{"compound": "Ni₆Ge₂P", "space_group": "P-62m", "method": "PET-MAD-S 1.6 (machine-learned potential)", "unit cell volume (9 atoms) [Å³]": 103.7}
{"compound": "SnCSi6", "space_group": "P-42m", "method": "GFN1-xTB (tight binding)", "unit cell volume [Å³]": 157.7, "number of atoms in the cell": 8}